Computed values

Co3RuGeSi3 (space group R3) by PET-OMat-S (machine-learned potential) -> lowest optical phonon at the zone centre (negative if imaginary) 143.9 cm⁻¹
rutile-type zinc difluoride by DFT-PBEsol -> lowest optical phonon at the zone centre (negative if imaginary) 61.54 cm⁻¹
MnCd₃Se₄ (space group #160) by PET-OMat-S (machine-learned potential) (remark: not the ground state) -> lowest optical phonon at the zone centre (negative if imaginary) 27.73 cm⁻¹
BiLaBa₂O₆ (space group #12), uniaxial strain ∥ [010]: -3% by DFT-PBEsol -> lowest optical phonon at the zone centre (negative if imaginary) 48.30 cm⁻¹
CoFe₄Nb (space group #216) by PET-OMat-S (machine-learned potential) -> lowest optical phonon at the zone centre (negative if imaginary) 125.1 cm⁻¹
AlGa₅InSb₇ (space group #160) by DFT-PBEsol -> lowest optical phonon at the zone centre (negative if imaginary) 24.22 cm⁻¹, mean lattice thermal conductivity at 300 K 12.59 W/(m K), lattice thermal conductivity across the c axis at 300 K 14.14 W/(m K), lattice thermal conductivity along the c axis at 300 K 9.497 W/(m K), mean lattice thermal conductivity at 300 K with a single isotope of each element 12.77 W/(m K)
SnTaBa₂O₆ (space group #225) by DFT-HSE06 -> lowest optical phonon at the zone centre (negative if imaginary) -88.47 cm⁻¹
titanium(IV) sulfide (TiS₂) (space group #136), 6 GPa by DFT-HSE06 -> lowest optical phonon at the zone centre (negative if imaginary) -29.91 cm⁻¹
MoNb₄ (space group #87) by DFT-r2SCAN -> lowest optical phonon at the zone centre (negative if imaginary) 161.8 cm⁻¹
ZnPt₂ScLa (space group #119), biaxially strained by +1.5% in the (001) plane by DFT-HSE06 -> lowest optical phonon at the zone centre (negative if imaginary) 70.01 cm⁻¹
SrBi2O6 (space group P-31m), at 3 GPa by DFT-r2SCAN -> lowest optical phonon at the zone centre (negative if imaginary) 80.74 cm⁻¹, mean electronic relative permittivity 4.075, long-wavelength refractive index (mean over directions) 2.019, birefringence (extraordinary less ordinary index) -0.301
ZrGe₂C₃ (space group #44) by PBE0-1/3 -> lowest optical phonon at the zone centre (negative if imaginary) 138.9 cm⁻¹